With r2SCAN, we obtain for Y5Ir3 (P63/mcm) an interband imaginary permittivity ε″ at 0.5 eV of 60, an interband imaginary permittivity ε″ at 0.75 eV of 48, an interband imaginary permittivity ε″ at 1 eV of 44, an interband imaginary permittivity ε″ at 1.25 eV of 39, an interband imaginary permittivity ε″ at 1.5 eV of 30 and an interband imaginary permittivity ε″ at 2 eV of 17.
With r2SCAN, we obtain for La1 Ru1 Zn3 (P21/m) a principal EFG component V_zz at the La site of 14.7 ×10²¹ V/m², a La-site field-gradient asymmetry parameter of 0.22, a modulus of the lanthanum nuclear quadrupole coupling e²Qq/h of 73.4 MHz, a highest ν_NQR(La) of 15.6 MHz, a principal EFG component V_zz at the Ru site of 9.98 ×10²¹ V/m² and a Ru-site field-gradient asymmetry parameter of 0.51.
Calculations on Be1 Li2 Se4 Si1 (I-4) with r2SCAN yield a distance to the convex hull of 0.0 meV/atom, a crystal binding energy relative to isolated atoms of 3.72 eV/atom and a density ρ of 3.62 g/cm^3.
Calculations on Am2Br5 (P21/m) with HSE06 yield a calculated E_g (one spin channel) of 4.86 eV.
Calculations on amorphous Al-Si-O-N (cation ratio Al:Si = 56:44, N/(N+O) = 0.29) with r2SCAN+rVV10 (remark: a learned potential made the glass) yield a density ρ of 2.95 g/cm^3.
With r2SCAN, we obtain for Rb2Tl2PoO6 (C2/m) a distance to the convex hull of 36 meV/atom, a crystal binding energy relative to isolated atoms of 3.37 eV/atom, a density ρ of 7.17 g/cm^3 and an E_form (SOC) of -1.033 eV/atom.
Calculations on holes in K2PtTe2 (Immm) with r2SCAN with spin–orbit coupling (remark: The undoped crystal's own electrons and holes change the coefficient by 10 μV/K or more up to 10¹⁹ per cm³ at 900 K, and the second set's often at heavier doping and lower temperature too. Those values, of which some even have their sign reversed, hang on the gap, and on giving electrons and holes the same relaxation time. r2SCAN usually makes a gap too narrow. HSE06 gives these bands a gap of 1.39 eV) yield a Seebeck coefficient at 600 K and a carrier concentration of 1e+18 cm⁻³ of 775 μV K⁻¹, a Seebeck coefficient at 600 K and a carrier concentration of 1e+19 cm⁻³ of 581 μV K⁻¹, a Seebeck coefficient at 600 K and a carrier concentration of 1e+20 cm⁻³ of 384 μV K⁻¹ and a Seebeck coefficient at 600 K and a carrier concentration of 1e+21 cm⁻³ of 194 μV K⁻¹.
Calculations on R-3m NaHoS2(0001) on Pn-3m SiC2N4(110), fit 2 with r2SCAN+rVV10 with HSE06 band edges (remark: 4f levels left out) yield a ΔE_v (film relative to the substrate) of 2.76 eV and a ΔE_c (film relative to the substrate) of 0.307 eV.